DFT results

[rev-vdW-DF2] TaMoW₂Se₈ (tantalum molybdenum tungsten selenide) [Pmm2, no. 25]: conventional cell volume (12 atoms) = 250.5 Å³, volume per atom = 20.87 Å³
[r²SCAN] SrAgSb (strontium silver antimonide) [P-6m2, no. 187]: conventional cell volume (9 atoms) = 259.3 Å³, volume per atom = 28.81 Å³
[r²SCAN+D3(BJ)] 4H-SnS₂: conventional cell volume = 137.9 Å³, number of atoms in the cell = 6
[PBE] FeNi₂O₄ (iron nickel oxide) [Fd-3m, no. 227] (remark: doubtful: a missing or small moment may come from starting with too little spin, or none): conventional cell volume (56 atoms) = 533.6 Å³, volume per atom = 9.529 Å³